Computed values

| formula | symmetry | system | theory | remark | result |
|---|---|---|---|---|---|
| Am1 Cs1 S2 | #166 | - | r2SCAN+rVV10 | - | unscreened plasma frequency 1.29 eV; √⟨v_F²⟩ 1.75 ×10⁵ m/s; ρ$_{0λ}$ product 61.1 ×10⁻¹⁶ Ω m²; lowest plasma frequency ω$_{p}$ 0.30 eV; largest principal plasma frequency 1.57 eV; resistivity × MFP along the best axis 42.4 ×10⁻¹⁶ Ω m² |
| P6$_{3}$/mmc Ti$_{2}$GaC(0001) deposited on F$\bar{4}$3m AlP(110) | - | - | r2SCAN+rVV10 | - | closest atomic contact across the interface 2.50 Å; interfacial dipole energy 0.33 eV |
| O16 Sn7 Zr1 | #71 | - | DFT-HSE06 | - | formation energy from the elements -1.91 eV atom⁻¹ |
| non-crystalline iron-zirconium-cobalt-phosphorus (72 at.% Fe, 13 at.% Zr, 6 at.% Co and 9 at.% P) | - | - | DFT-r2SCAN | a learned potential made the glass | mass density ρ$_{m}$ 7.297 g/cm³; per-atom formation energy -0.093 eV atom⁻¹ |
| Y3NiSn7 | Amm2 | - | DFT-r2SCAN | - | average Bader charge of Y 1.57 e; average Bader charge of Ni -0.66 e; average Bader charge of Sn -0.58 e |
| KScGe2O6 | C2/c | - | DFT-r2SCAN | - | energy above the convex hull 0.0 meV atom⁻¹; cohesion energy 5.40 eV atom⁻¹; mass per unit volume 4.10 g/cm³ |
| ordered MgGa$_{2.5}$Al$_{0.5}$ | #55 | - | DFT-r2SCAN | - | Al NQCC (absolute value) 1.52 MHz; max. NQR freq. (Al) 0.439 MHz |
| ordered Zn$_{0.5}$Hg$_{0.5}$O | #15 | (001) plane strained biaxially by -3% | DFT-r2SCAN | - | V/N 13.0 Å^3/atom |
| Co4 Ga1 Sn3 | #47 | - | AM05 | doubtful: it includes the strain energy of another functional's geometry | formation energy from the elements -0.02 eV atom⁻¹ |
| C$_{4}$H$_{10}$CuN$_{2}$O$_{4}$ | #12 | - | r2SCAN+rVV10 | - | occupation n_2p per C atom 2.3; VBM-referenced center of mass of the occupied C 2p partial DOS -5.90 eV; occupation n_2p per O atom 4.7; VBM-referenced center of mass of the occupied O 2p partial DOS -3.91 eV |
| Al4 Cu1 Fe3 | #123 | - | DFT-r2SCAN | - | EFG V$_{zz}$ (Cu) -2.60 ×10²¹ V/m²; asymmetry parameter of the electric field gradient at Cu 0.00; Cu NQCC (absolute value) 13.8 MHz; max. NQR freq. (Cu) 6.92 MHz |
| YMg2Pt | Cmcm | - | DFT-r2SCAN | - | CIELAB lightness L* 82; CIELAB a* -1; CIELAB b* 5; chroma (C*$_{ab}$) 5 |